MnAl2(PO4)2F2·5H2O (space group #2) by r²SCAN+U → mean atomic volume 9.4 Å^3/atom
Cu2GeS3 (space group #36) by r2SCAN → mean atomic volume 18.3 Å^3/atom
In0.25Ga0.75Se (space group P63/mmc), random alloy by r²SCAN+rVV10 → mean atomic volume 25.8 Å^3/atom
Mn4GaPb3 (space group #146) by PBEsol → mean atomic volume 17.5 Å^3/atom